| crystal | symmetry | case | functional | result |
|---|---|---|---|---|
| BaNiSr3 | I4mm | - | r2SCAN+rVV10 | d_interlayer (bulk) 6.22 Å; closest interlayer contact distance 4.27 Å |
| Al2AsSb | P-4m2 | Mn(Al) | r2SCAN+rVV10 with HSE06 band edges | number of unpaired electrons (q = 0) 4; number of unpaired electrons (q = -1) 5 |